{"formula": "MnFeSi4", "sg": "No. 123", "xc": "DFT (r2SCAN)", "calculated bandgap [eV]": 0.00}
{"formula": "Cu3AlGa2Te6", "sg": "Cm", "case": "Cm order with 40% unlike pairs", "xc": "DFT (r2SCAN)", "calculated bandgap [eV]": 0.00}
{"formula": "Zr2Ir6B", "sg": "No. 225", "xc": "DFT (LDA)", "calculated bandgap [eV]": 0.00}
{"formula": "Cs7Co4Se8", "sg": "No. 15", "xc": "hybrid DFT (HSE06)", "calculated bandgap [eV]": 1.23}
{"formula": "PmInSnBr6", "sg": "No. 163", "xc": "hybrid DFT (HSE06)", "remark": "4f levels left out", "calculated bandgap [eV]": 3.30}
{"formula": "Hg4CdF12", "sg": "No. 139", "xc": "hybrid DFT (HSE06)", "calculated bandgap [eV]": 0.00}
{"formula": "BaSr2F8", "sg": "No. 71", "xc": "hybrid DFT (HSE06)", "calculated bandgap [eV]": 0.00}
{"formula": "Ta2PtPd", "sg": "No. 65", "case": "+0.5% biaxial strain in the (001) plane", "xc": "LAK", "calculated bandgap [eV]": 0.00}
{"formula": "CaScAuTe3", "sg": "P21/m", "xc": "hybrid DFT (HSE06)", "calculated bandgap [eV]": 0.37}
{"formula": "Hf2ZrSe4S2", "sg": "No. 8", "xc": "evGW0@PBEsol", "calculated bandgap [eV]": 1.46}
{"formula": "YLuNb2O8", "sg": "No. 82", "xc": "hybrid DFT (HSE06)", "calculated bandgap [eV]": 5.56}
{"formula": "In3Al4P7", "sg": "R3m", "case": "+3.6% uniaxial strain along [1-100], other dimensions held", "xc": "HISS", "calculated bandgap [eV]": 2.21}
{"formula": "zinc orthostannate(110) surface", "sg": "No. 65", "case": "14.4 Å film", "xc": "DFT (r2SCAN)", "calculated bandgap [eV]": 1.75}
{"formula": "NaVBr4", "sg": "P-1", "xc": "r2SCAN+U+rVV10", "calculated bandgap [eV]": 1.08}
{"formula": "C6H8O4Zn", "sg": "No. 2", "xc": "hybrid DFT (HSE06)", "calculated bandgap [eV]": 6.92}
{"formula": "Lu2ZrO5", "sg": "No. 63", "xc": "hybrid DFT (HSE06)", "calculated bandgap [eV]": 5.80}
{"formula": "MoCoIr2", "sg": "No. 123", "xc": "hybrid DFT (HSE06)", "calculated bandgap [eV]": 0.00}
{"formula": "NbMo7Si16", "sg": "P4/mmm", "xc": "DFT (r2SCAN)", "calculated bandgap [eV]": 0.00}
{"formula": "Ba5BiAs2", "sg": "I4/mcm", "xc": "hybrid DFT (HSE06)", "calculated bandgap [eV]": 0.13}
{"formula": "Fe9O10", "sg": "P-1", "xc": "hybrid DFT (HSE06)", "calculated bandgap [eV]": 1.70}
{"formula": "Cs3KH4", "sg": "No. 65", "xc": "hybrid DFT (HSE06)", "calculated bandgap [eV]": 3.01}
{"formula": "RhTaO4", "sg": "Cmmm", "xc": "DFT (r2SCAN)", "calculated bandgap [eV]": 0.00}
{"formula": "Sr3Cu2FeO9", "sg": "No. 164", "xc": "hybrid DFT (HSE06)", "calculated bandgap [eV]": 0.00}
{"formula": "Co4Al2InGe", "sg": "No. 47", "xc": "PBEsol+DMFT", "calculated bandgap [eV]": 0.00}